DFT results

We ran HSE06 on Sc₂Hf₃N₆ (C2/m) and found that its calculated least direct gap is 2.24 eV and its calculated band gap with spin-orbit coupling is 1.38 eV.